Simulation summary

Boltzmann equation in r2SCAN+U run on ilmenite-type GeMnO3 finished: share of the lattice thermal conductivity that is tunnelling between modes at 300 K by the Boltzmann equation in r2SCAN+U = 3.00 %, mean width of the phonons, as a share of their frequency, in r2SCAN+U at 300 K = 1.8 %